* KCaBiI6 (C2): vdW-DF-cx magnetic moment 0.00 μB per formula unit
* Cu3SiSe4 (I-42m): HSE06+D3 magnetic moment 0.00 μB per formula unit
* Mn$_{2}$BaP$_{2}$ (I4/mmm, no. 139): rev-vdW-DF2 magnetic moment 2.84 μB per formula unit
* Al$_{5}$Ni$_{15}$Ce$_{4}$ (Cmmm, no. 65): r2SCAN (remark: the magnetic order is undecided) magnetic moment 1.64 μB per formula unit
* CdNi$_{2}$Ru (Fm$\bar{3}$m, no. 225): PBE (remark: another spin order may be lower) magnetic moment 2.38 μB per formula unit
* TiAgLiO$_{3}$ (C2/c, no. 15): HSE06 magnetic moment 0.00 μB per formula unit
* MnCoGe2 (P21): r2SCAN magnetic moment 0.00 μB per formula unit
* Au$_{3}$Mg$_{5}$Ba (Cmcm, no. 63): r2SCAN magnetic moment 0.00 μB per formula unit
* Mn$_{3}$SO$_{6}$ (R3, no. 146): LAK (remark: other calculations of this phase find no net moment) magnetic moment 5.00 μB per formula unit
* NiPtCo (P3m1, no. 156): PBE (remark: another spin order may be lower) magnetic moment 2.68 μB per formula unit
* La2PI (R-3m): r²SCAN+rVV10 magnetic moment 0.00 μB per formula unit
* Sn$_{3}$InCo$_{4}$Pa$_{4}$ (P$\bar{4}$3m, no. 215): r2SCAN magnetic moment 0.00 μB per formula unit
* Na3ScIr2Te6 (C2/m): r²SCAN+rVV10 magnetic moment 0.00 μB per formula unit
* WNb$_{9}$O$_{25}$ (P4/n, no. 85): r²SCAN+U magnetic moment 0.94 μB per formula unit
* L10 PtNi: r2SCAN (remark: doubtful) magnetic moment 1.24 μB per formula unit
* Zn$_{2}$SrAs$_{2}$ (P$\bar{3}$m1, no. 164): r²SCAN+rVV10 magnetic moment 0.00 μB per formula unit